Calculated properties

We ran HSE06 hybrid DFT on NiSi(101) film on Si(111) substrate, Pt on the Ni site at the interface (1.95·10¹⁴ at./cm²) (remark: an idealized interface; the same calculation in r2SCAN failed its lab check) and found that its site energy when replacing nickel in the second atomic layer of NiSi, with the main interface site taken as zero is 0.00 eV and its energy difference ΔE (Ni site in the bulk-like region of NiSi minus main interfacial site) is 0.22 eV.
We ran r2SCAN meta-GGA on substitutional As at the SiO2/Si(001) interface, Si site, dimer model (1.69·10¹⁴ at./cm²) (remark: energies inside the oxide are probably several eV too high; an idealized interface; this method failed its lab check) and found that its energy difference ΔE (O site in the bulk-like region of SiO2 minus main interfacial site) is 1.35 eV.
We ran r2SCAN meta-GGA on Sc substituting for Ni at the NiSi(001)/Si(001) interface (1.12·10¹⁴ at./cm²) (remark: another sort of site lies lower; a nearly equal site gives another shift; the contact is strongly strained; an idealized interface; this method failed its lab check) and found that its energy of an interstitial in Si away from the interface, relative to the main interface site is 3.32 eV, its energy difference, interfacial interstitial minus principal interface site is -0.10 eV, its E(X_Ni, interface) − E(X, main interface site) is 0.00 eV, its relative energy (substituting for Ni in atomic layer 3 of NiSi, vs. main interface site) is 0.07 eV, its relative energy for Ni-site substitution in the fourth NiSi atomic layer (main interface site = 0) is 0.31 eV and its energy difference ΔE (Ni site in the bulk-like region of NiSi minus main interfacial site) is 2.32 eV.
We ran HSE06 hybrid DFT on TiSi(010)/Si(110) contact with P dopant atoms on interfacial Si sites (1.59·10¹⁴ at./cm²) (remark: the contact is strongly strained; an idealized interface; the same calculation in r2SCAN failed its lab check) and found that its energy difference ΔE for Si-site substitution in bulk-like Si, measured from the main interface site is 1.14 eV, its energy difference ΔE (substitutional site in the 3rd Si atomic plane minus main interfacial site) is 0.82 eV, its site energy when replacing silicon in the second atomic layer of TiSi, with the main interface site taken as zero is -0.01 eV, its relative energy (substituting for Si in atomic layer 3 of TiSi, vs. main interface site) is 0.00 eV and its energy difference ΔE (Si site in the bulk-like region of TiSi minus main interfacial site) is 0.12 eV.
We ran HSE06 hybrid DFT on C substituting for Ge or Si at the Si0.75Ge0.25/Si(001) heterointerface (1.69·10¹⁴ at./cm²) (remark: the alloy is an ordered stand-in) and found that its energy difference ΔE for Si-site substitution in bulk-like Si, measured from the main interface site is 0.04 eV, its energy difference ΔE (substitutional site in the 3rd Si atomic plane minus main interfacial site) is 0.00 eV, its solute energy relative to the main interface site (Si site, second atomic layer on the Si side) is 0.00 eV and its energy difference ΔE (Ge site in the bulk-like region of Si0.75Ge0.25 minus main interfacial site) is 0.09 eV.